Task: estimate the r²SCAN result for Sn2IF3 [C2221].
Answer: ⟨V_Bader⟩(Sn) 23.7 Å^3, ⟨V_Bader⟩(I) 47.1 Å^3 and ⟨V_Bader⟩(F) 14.9 Å^3

Task: estimate the r2SCAN+U result for Li4MnSbO6 [C2, No. 5].
Answer: ⟨V_Bader⟩(Li) 3.0 Å^3, ⟨V_Bader⟩(Mn) 7.7 Å^3, ⟨V_Bader⟩(Sb) 8.7 Å^3 and ⟨V_Bader⟩(O) 13.9 Å^3